Crystal  Symmetry  System  Functional  Isochoric volumetric heat capacity [MJ/(m³ K)]
dolomite-type SrMg(CO<sub>3</sub>)<sub>2</sub>  -  temperature: 300 K  r2SCAN  2.27
K<sub>2</sub>B<sub>12</sub>H<sub>12</sub>  Fm-3  temperature: 600 K  r2SCAN  2.46
UO2Cl2  Pnma  at 300 K  r2SCAN  1.64